Calculated properties

Compound  Space group  Case  Theory  Atomic volume [Å³/atom]
ClNaO2  Cmcm  -  DFT-LDA  13.2
MgN2Ti  R-3m  -  GGA-PBEsol  9.7
Sn3Ge5  Cm  +2% biaxial strain in the (001) plane  GGA-PBEsol  27.8
Co6Ge2ScU3  P3m1  -  AM05  13.8
NaRbTe  F-43m  -  HSE06 hybrid DFT  43.2
Mn3Pd5  P4/mmm  -  r2SCAN meta-GGA  14.8
ScCuSi  P63/mmc  -0.8% biaxial strain in the (0001) plane  r2SCAN meta-GGA  15.8
O6PbTi2  Pbcn  -  HSE06 hybrid DFT  11.1
CuPSeTe  R3m  -  PET-MAD-S 1.6 (machine-learned potential)  24.3
InPbSb  P6_3mc  +3% biaxial strain in the (0001) plane  r2SCAN meta-GGA  32.9
FeInMn6O2  Fm-3m  -  MS-B86bl  12.9
CaAg4F7  P-1  -  r2SCAN meta-GGA  15.4